{"compound": "SrInI3", "space_group": "Cmcm", "method": "r2SCAN+rVV10", "conventional cell volume (20 atoms) [Å³]": 837.8}
{"compound": "Cu3Te", "space_group": "Pm-3m", "method": "PBEsol", "cell volume (4 atoms) [Å³]": 58.31, "volume per atom [Å³]": 14.58}
{"compound": "Ba2P2TeO9", "space_group": "P-1", "method": "r²SCAN", "unit cell volume (Z = 2) [Å³]": 430.9}
{"compound": "TaCo5", "space_group": "Cmmm", "method": "EAM (force field)", "volume of the conventional unit cell (12 atoms) [Å³]": 144.2}